First-principles data

crystal; symmetry; theory; result
potassium sodium tungsten oxide KNa3WO5; C2/m; r2SCAN meta-GGA; "rms displacement at 298 K (K, a) 0.125 Å; rms displacement at 298 K (K, b) 0.132 Å; rms displacement at 298 K (K, c) 0.119 Å; rms displacement at 298 K (Na, a) 0.123 Å; rms displacement at 298 K (Na, b) 0.115 Å; rms displacement at 298 K (Na, c) 0.110 Å"
strontium bismuth oxide Sr4Bi2O; I4mm; r2SCAN+rVV10; bulk modulus 40 GPa